r2SCAN predicts that Y4Co3Ni [Pmm2] has a stiffness matrix element C11 of 113 GPa, a stiffness matrix element C12 of 52.7 GPa, a stiffness matrix element C13 of 57.0 GPa, a stiffness matrix element C22 of 113 GPa, a stiffness matrix element C23 of 58.7 GPa and a stiffness matrix element C33 of 76.3 GPa. r2SCAN predicts that Ga2SbS4 [P4/nnc] has a formation energy relative to the convex hull of 0.0 meV per atom, an E_coh per atom of 3.52 eV atom⁻¹, a mass per unit volume of 3.82 g/cm³ and a formation energy per atom including spin-orbit coupling of -0.654 eV atom⁻¹. r2SCAN gives Zr2V4Co3C3 [C2/c] an average Bader volume per Zr atom of 12.9 Å3, an average Bader volume per V atom of 9.3 Å3, an average Bader volume per Co atom of 15.9 Å3 and an average Bader volume per C atom of 11.2 Å3. r2SCAN gives Sr3BN3 [P4/mmm] (T = 600 K) an intragrain lattice thermal conductivity along a for a grain size of 100 nm of 2.2 W m-1 K-1, a κL ∥ b (within one 100 nm grain) of 2.2 W m-1 K-1 and a κL along c in a single 100 nm grain of 1.6 W m-1 K-1. r2SCAN + SOC gives Fe4CoRh3 [P4/mmm] a m_orb(Co) for M ∥ c of 0.058 Bohr magnetons and a Co orbital moment for magnetization along the a axis of 0.058 Bohr magnetons. r2SCAN predicts that Mg2Fe12P7 [Pm] has a saturation magnetisation μ_0M_s of 0.009 T and a spin polarization at EF of -17 %. r2SCAN predicts that Al10Ge2O19 [Cmc21] has a bulk elastic modulus of 157 GPa. PBEsol predicts that V3Se4 [P-1] (+1.5% uniaxial strain along [100]) has a longest center-to-vertex distance in the Se coordination polyhedron of 2.703 Å and a ⟨ε⊥⟩ of -0.305 %. r2SCAN gives Rh2InP(101) surface [Pmmn] an electron work function of 4.56 eV. r2SCAN+rVV10 and r2SCAN predicts that MgCdSe2 [I-42d] has a largest thickness-shear coupling k² of 3.3 %, a maximum effective transverse piezoelectric coefficient e31,f of 0.26 C/m2 and a maximum piezoelectric energy-harvesting figure of merit (FOM) of 0.92 GPa. HSE06 gives Ba8Cu3In4N5 [Immm] a calculated energy gap of 0.00 eV. r2SCAN gives Sr3Rh2Sn7 [Cmmm] an average Bader volume per Sr atom of 19.8 Å3, an average Bader volume per Rh atom of 24.6 Å3 and an average Bader volume per Sn atom of 30.0 Å3. r2SCAN gives Sc2RhGa2 [C2/m] a free-carrier plasma frequency of 3.77 eV, a root-mean-square Fermi velocity of 4.32 ×10⁵ m/s, a λ × ρ0 of 16.0 ×10⁻¹⁶ Ω m², a min. plasma freq. of 1.71 eV, a maximum plasma frequency of 5.73 eV and a product of resistivity and electron mean free path along the most favourable axis of 7.20 ×10⁻¹⁶ Ω m². r2SCAN gives BeP2O6(110) surface [C2221] (outermost layer O, subsurface O, P, O and BePO) a calculated Eg,surf of 5.17 eV. r2SCAN predicts that SrCa2Zn6 [P6/mmm] has a free-carrier plasma frequency of 5.55 eV, a root-mean-square Fermi velocity of 6.59 ×10⁵ m/s, a λ × ρ0 of 11.7 ×10⁻¹⁶ Ω m², a min. plasma freq. of 5.50 eV, a maximum plasma frequency of 5.65 eV and a product of resistivity and electron mean free path along the most favourable axis of 11.7 ×10⁻¹⁶ Ω m². PBEsol predicts that a neutral vacant zirconium site (site 1 of 2) in Hf4Zr3C7 [R-3m] (42-atom supercell, referenced to the pure elements) has a formation enthalpy of 9.72 eV. r2SCAN gives Sr2RhAu3Ga4 [P-4m2] a Fermi-level density of states of 0.52 per eV per atom. Experimentally, La2S3 (phase not stated) has a thermal conductivity of 2.3 W/(m K) (293 K). Experimentally, La2S3 (γ, Th3P4-defect structure, I-43d) has a thermal conductivity of 2.3 W/(m K). r2SCAN predicts that La2S3 [Pnma] has a BTE-calculated LTC along the a axis at room temperature using r2SCAN of 2.19 W m-1 K-1, a κ_lat,b (300 K, BTE, r2SCAN) of 3.37 W m-1 K-1, a lattice contribution to the c-axis thermal conductivity at room temperature from Boltzmann transport theory at the r2SCAN level of 1.73 W m-1 K-1, a MFP below which phonons contribute 50% of κ_lat at room temperature (r²SCAN, BTE) of 20.9 nm, an isotopically pure average lattice thermal conductivity at room temperature (r2SCAN, BTE) of 2.43 W m-1 K-1 and a relative weight of four-phonon processes in the scattering of heat-conducting phonons at room temperature (r2SCAN Boltzmann transport) of 4.5 %. r2SCAN gives BaPt3P [P4/nmm] a N(EF) including spin-orbit coupling of 0.49 per eV per atom. HSE06 predicts that TlCu2AsCl6 [R-3] has a calculated Eg (direct) of 3.11 eV, a bandgap calculated with spin–orbit coupling (SOC) of 2.94 eV and a calculated min. direct gap (incl. SOC) of 3.01 eV. r2SCAN gives EuCuAs [P63/mmc] an ε2^inter(3 eV) of 11 and an ε2^inter(5 eV) of 7.2. PBEsol gives Sn3Si7 [I-4m2] (+3% uniaxial strain along [110], other dimensions held) a lowest zone-centre optic mode frequency (negative when imaginary) of 35.16 cm^-1. r2SCAN+U+rVV10 and HSE06 predicts that TlFeBr4 [Pnna] has a wavenumber of the most intense infrared band of 277 cm^-1, an integrated intensity of the strongest infrared absorption band of 180 km/mol, an IR intensity summed over all modes of 616 km/mol and a highest polar longitudinal optical phonon frequency of 310 cm^-1. PBEsol+DMFT predicts that L12 VPd3 has a maximum long-time d-shell magnetic moment in the paramagnetic phase of 1.716 Bohr magnetons, a maximum instantaneous local moment of a d shell of 2.437 Bohr magnetons and a mass enhancement m*/m of 2.555.